Calculated properties

[MACE-MPA-0 (machine-learned potential)] sulphur (Pm-3m): unit cell volume (1 atom) = 17.30 Å³, volume per atom = 17.30 Å³
[r²SCAN+U] Mg3Ni3PtO8 (R-3m): unit cell volume (hexagonal axes) = 450.9 Å³, number of atoms in the cell = 45
[hybrid DFT (HSE06)] Mg4SiGeSe8 (F-43m): unit cell volume = 1254 Å³, number of formula units Z = 4
[MACE-MPA-0+D3(BJ) (machine-learned potential)] SiO2 (C2): unit cell volume (24 atoms) = 413.0 Å³, volume per atom = 17.21 Å³
[DFT-PBEsol] Sc2PtZn (Fm-3m): unit cell volume = 280.5 Å³, number of atoms in the cell = 16
[DFT-PBE] Ni5Al3 (Cmmm): unit cell volume = 187.7 Å³, number of atoms in the cell = 16
[DFT (r2SCAN)] Sc8O5N (Pmmm): unit cell volume (14 atoms) = 180.0 Å³, volume per atom = 12.86 Å³
[DFT (r2SCAN)] In4AlGaAs6 (Cm): unit cell volume = 634.5 Å³, number of atoms in the cell = 24